Calculations on In2MoO5 [P21/c] with DFT-HSE06 yield a theoretical energy gap of 0.5 eV.